{"compound": "RhPt2Pd", "space_group": "P4/mmm", "method": "r2SCAN-L", "cell volume V (4 atoms) [Å³]": 60.65}
{"compound": "PtLi5", "space_group": "#189", "method": "LDA", "cell volume V [Å³]": 86.08, "number of formula units Z": 1}
{"compound": "shandite Pb2Ni3S2", "method": "optB88-vdW", "cell volume V (hexagonal axes) [Å³]": 382.3, "number of formula units Z": 3, "volume per atom [Å³]": 18.21}
{"compound": "UHfN2", "space_group": "#123", "method": "MACE-MPA-0 (machine-learned potential)", "cell volume V [Å³]": 52.59, "number of formula units Z": 1, "volume per atom [Å³]": 13.15}
{"compound": "In2CdS2Se2", "space_group": "#5", "method": "PET-OMAD-S (machine-learned potential)", "cell volume V (Z = 2) [Å³]": 374.0}
{"compound": "V", "space_group": "Pm-3n", "method": "r2SCAN", "cell volume V [Å³]": 108.5, "number of atoms in the cell": 8, "volume per atom [Å³]": 13.56}
{"compound": "Ga3NiY4", "space_group": "#25", "method": "r2SCAN", "cell volume V [Å³]": 183.8, "number of atoms in the cell": 8}
{"compound": "La2Lu2Ge2O", "space_group": "I4/mmm", "method": "SevenNet-0 (machine-learned potential)", "cell volume V (14 atoms) [Å³]": 331.1}
{"compound": "In2Al3P4Sb", "space_group": "#1", "method": "PBEsol", "cell volume V (10 atoms) [Å³]": 238.0}
{"compound": "VMnRbO4", "space_group": "#173", "method": "r2SCAN+U", "cell volume V (Z = 8) [Å³]": 990.6, "volume per atom [Å³]": 17.69}
{"compound": "RhBa4AsBrCl", "space_group": "#10", "method": "r2SCAN", "cell volume V (Z = 1) [Å³]": 287.8}
{"compound": "V2GeC", "space_group": "P63/mmc", "method": "vdW-DF-cx", "cell volume V (8 atoms) [Å³]": 92.80}
{"compound": "K3FrF4", "space_group": "#65", "method": "r2SCAN", "cell volume V [Å³]": 344.4, "number of atoms in the cell": 16}
{"compound": "NiSeO3", "space_group": "Pnma", "method": "PET-OMat-S (machine-learned potential)", "remark": "not the ground state", "cell volume V (20 atoms) [Å³]": 227.7}
{"compound": "ZrHfO4", "space_group": "#12", "method": "optB88-vdW", "cell volume V (24 atoms) [Å³]": 344.8}
{"compound": "Zn11Cu6La2", "space_group": "#166", "method": "r2SCAN", "cell volume V (hexagonal axes) [Å³]": 878.9, "number of formula units Z": 3, "volume per atom [Å³]": 15.42}
{"compound": "Sn5Sc2", "space_group": "#59", "method": "PBEsol", "cell volume V [Å³]": 328.3, "number of formula units Z": 2}
{"compound": "CuAgIn2Se4", "space_group": "I-4", "method": "rev-vdW-DF2", "cell volume V (Z = 2) [Å³]": 424.9}
{"compound": "Bi2O3", "space_group": "#13", "method": "r2SCAN+D4", "cell volume V [Å³]": 164.4, "number of atoms in the cell": 10}
{"compound": "MoNb3Ti2C4", "space_group": "#156", "method": "rMS-RPBEl", "cell volume V (Z = 1) [Å³]": 127.7, "volume per atom [Å³]": 12.77}
{"compound": "GaLiCo4Ge2", "space_group": "#123", "method": "PBEsol", "cell volume V [Å³]": 89.58, "number of formula units Z": 1}
{"compound": "Bi2Sn2Ca3Ba", "space_group": "#69", "method": "PET-OMat-S (machine-learned potential)", "cell volume V [Å³]": 1035, "number of formula units Z": 4, "volume per atom [Å³]": 32.35}
{"compound": "AgBaLiAs2", "space_group": "#119", "method": "r2SCAN", "cell volume V [Å³]": 227.5, "number of formula units Z": 2}
{"compound": "TaGaO4", "space_group": "#12", "method": "CHGNet 0.3.0 (machine-learned potential)", "cell volume V (Z = 4) [Å³]": 311.1, "volume per atom [Å³]": 12.96}
{"compound": "ZnBa2Ge", "space_group": "#225", "method": "PBEsol+SOC", "cell volume V (16 atoms) [Å³]": 499.3, "volume per atom [Å³]": 31.21}
{"compound": "Li2WO6Te", "space_group": "#14", "method": "SCAN", "cell volume V [Å³]": 483.6, "number of atoms in the cell": 40}
{"compound": "SnTiRh2", "space_group": "#139", "method": "PET-OMat (a learned potential that was trained on PBE), at its own relaxed structure and not DFT's", "cell volume V (Z = 2) [Å³]": 126.8, "volume per atom [Å³]": 15.85}
{"compound": "Hf2ZrN4", "space_group": "#160", "method": "PET-OMAD-S (machine-learned potential)", "cell volume V (hexagonal axes) [Å³]": 548.5, "number of atoms in the cell": 42}
{"compound": "NbTaC2", "space_group": "#187", "method": "PET-OMat-S (machine-learned potential)", "cell volume V [Å³]": 93.10, "number of formula units Z": 2}
{"compound": "Hf2S4BrCl3", "space_group": "#1", "method": "r2SCAN+D3(BJ)", "cell volume V [Å³]": 240.6, "number of atoms in the cell": 10}
{"compound": "SnGeC10", "space_group": "#156", "method": "MS0", "cell volume V [Å³]": 109.3, "number of atoms in the cell": 12, "volume per atom [Å³]": 9.110}
{"compound": "Mg6PdO8", "space_group": "Fm-3m", "method": "r2SCAN", "cell volume V (60 atoms) [Å³]": 595.2}